{"formula": "La3FeO7", "sg": "Cmcm", "xc": "r2SCAN+U", "remark": "without LO-TO splitting", "ω_max(Γ) [cm-1]": 537}